Computed values

Q: What does DFT (r2SCAN) give for ordered ZnGe0.5Si0.5N2 (I-42m, no. 121)?
A: The vib. entropy (50 K) is 2.4 J/(mol K), the vib. entropy (100 K) is 12.4 J/(mol K), the vib. entropy (200 K) is 36.8 J/(mol K), the vib. entropy (298 K) is 59.6 J/(mol K), the vib. entropy (600 K) is 114.8 J/(mol K) and the vib. entropy (1000 K) is 162.0 J/(mol K).

Q: What does DFT (r2SCAN) give for β-YAl3?
A: The vib. entropy (50 K) is 4.8 J/(mol K), the vib. entropy (100 K) is 25.2 J/(mol K), the vib. entropy (200 K) is 70.8 J/(mol K), the vib. entropy (298 K) is 105.2 J/(mol K), the vib. entropy (600 K) is 171.2 J/(mol K) and the vib. entropy (1000 K) is 221.6 J/(mol K).

Task: estimate the r²SCAN+U result for TbCrTeO6 (P-31c, no. 163).
Answer: vib. entropy (50 K) 9.9 J/(mol K), vib. entropy (100 K) 36.9 J/(mol K), vib. entropy (200 K) 99.0 J/(mol K), vib. entropy (298 K) 156.6 J/(mol K), vib. entropy (600 K) 288.0 J/(mol K) and vib. entropy (1000 K) 396.0 J/(mol K)

As measured, Al2O3 (α, R-3c) has a standard entropy of 50.92 J/(mol K).
Task: estimate the DFT (r2SCAN) result for Al2O3 (C2/m).
Answer: vib. entropy (50 K) 2.0 J/(mol K), vib. entropy (100 K) 10.0 J/(mol K), vib. entropy (200 K) 35.5 J/(mol K), vib. entropy (298 K) 62.5 J/(mol K), vib. entropy (600 K) 130.0 J/(mol K) and vib. entropy (1000 K) 188.5 J/(mol K)

Q: What does r²SCAN+rVV10 give for BaCa4Se5 (C2/m)?
A: The vib. entropy (50 K) is 39 J/(mol K), the vib. entropy (100 K) is 132 J/(mol K), the vib. entropy (200 K) is 275 J/(mol K), the vib. entropy (298 K) is 369 J/(mol K), the vib. entropy (600 K) is 539 J/(mol K) and the vib. entropy (1000 K) is 666 J/(mol K).

Task: estimate the DFT (r2SCAN) result for NbV2Al (Fm-3m, no. 225).
Answer: vib. entropy (50 K) 3.6 J/(mol K), vib. entropy (100 K) 21.6 J/(mol K), vib. entropy (200 K) 65.6 J/(mol K), vib. entropy (298 K) 99.2 J/(mol K), vib. entropy (600 K) 164.8 J/(mol K) and vib. entropy (1000 K) 214.8 J/(mol K)

Task: estimate the DFT (r2SCAN) result for Bi4Ge3O12 (I-43d, no. 220).
Answer: vib. entropy (50 K) 53 J/(mol K), vib. entropy (100 K) 150 J/(mol K), vib. entropy (200 K) 325 J/(mol K), vib. entropy (298 K) 460 J/(mol K), vib. entropy (600 K) 745 J/(mol K) and vib. entropy (1000 K) 977 J/(mol K)

Task: estimate the DFT (r2SCAN) result for CaPtF6 (P-31c, no. 163).
Answer: vib. entropy (50 K) 24.8 J/(mol K), vib. entropy (100 K) 66.4 J/(mol K), vib. entropy (200 K) 144.0 J/(mol K), vib. entropy (298 K) 204.8 J/(mol K), vib. entropy (600 K) 329.6 J/(mol K) and vib. entropy (1000 K) 428.0 J/(mol K)